1. rhombohedral BaRu2O5 (space group R3m): r²SCAN net moment 3.56 μB per formula unit
2. corundum-type Co4Nb2O9: r²SCAN+U net magnetic moment per formula unit 0.00 μB
3. orthorhombic RbKCoO3 (space group Cmcm): r²SCAN+U magnetic moment 0.00 μB/formula unit
4. monoclinic Sr4BiO7 (space group P21): r²SCAN+rVV10 (remark: the magnetic order is undecided) net magnetic moment 1.00 μB/formula unit
5. HfSi3 (space group Pmma): r²SCAN total spin moment 0.00 μB per formula unit
6. TaNiCo4 (space group F-43m): BLYP (remark: another spin order may be lower) net moment 3.73 μB per formula unit
7. trigonal Fe2Ni (space group P-3m1): r²SCAN total magnetic moment 6.66 μB per formula unit
8. tetragonal MnFeNi2 (space group I-4m2): LDA (remark: another spin order may be lower) magnetic moment 7.52 μB per formula unit